Formula, Functional, Remark, Result
ZrNCl monolayer contacted by Ru(10-11), r2SCAN+rVV10, -, unrelaxed interfacial cleavage energy 0.487 J/m2; height of the monolayer above the substrate surface 2.689 Å; WF of the contact 5.054 eV; vacuum level change (sheet-covered minus bare surface) -0.358 eV
MoTe2 monolayer contacted by Re(0001), r2SCAN+rVV10, -, unrelaxed interfacial cleavage energy 1.33 J/m2; height of the monolayer above the substrate surface 2.65 Å; WF of the contact 5.18 eV; vacuum level change (sheet-covered minus bare surface) -0.953 eV
BiOCl monolayer contacted by Ni(111), r2SCAN+rVV10, -, unrelaxed interfacial cleavage energy 0.529 J/m2; height of the monolayer above the substrate surface 2.445 Å; WF of the contact 4.967 eV; vacuum level change (sheet-covered minus bare surface) -0.665 eV
InSe monolayer contacted by Cr(100), r2SCAN+rVV10, the sheet didn't stay whole, unrelaxed interfacial cleavage energy 4.98 J/m2; height of the monolayer above the substrate surface 1.66 Å; WF of the contact 4.16 eV; vacuum level change (sheet-covered minus bare surface) 1.19 eV
PtSe2 monolayer contacted by Pd(110), r2SCAN+rVV10, -, unrelaxed interfacial cleavage energy 1.743 J/m2; height of the monolayer above the substrate surface 2.035 Å; WF of the contact 4.846 eV
WSi2N4 monolayer contacted by Ag(110), r2SCAN+rVV10, -, unrelaxed interfacial cleavage energy 0.422 J/m2; height of the monolayer above the substrate surface 2.919 Å; WF of the contact 4.196 eV; vacuum level change (sheet-covered minus bare surface) -0.809 eV
SnS2 monolayer contacted by Sb(01-12), r2SCAN+rVV10, -, unrelaxed interfacial cleavage energy 0.366 J/m2; WF of the contact 4.369 eV
monolayer GaS on PdTe2, r2SCAN+rVV10, -, unrelaxed interfacial cleavage energy 0.224 J/m2; height of the monolayer above the substrate surface 3.56 Å; WF of the contact 4.79 eV; vacuum level change (sheet-covered minus bare surface) -0.138 eV
PtTe2 monolayer contacted by Cu(100), r2SCAN+rVV10, -, unrelaxed interfacial cleavage energy 1.34 J/m2; height of the monolayer above the substrate surface 2.35 Å; WF of the contact 4.68 eV; vacuum level change (sheet-covered minus bare surface) -0.0505 eV
SnS2 monolayer contacted by Cd(0001), r2SCAN+rVV10, -, unrelaxed interfacial cleavage energy 0.575 J/m2; height of the monolayer above the substrate surface 2.98 Å; WF of the contact 3.91 eV; vacuum level change (sheet-covered minus bare surface) 1.15 eV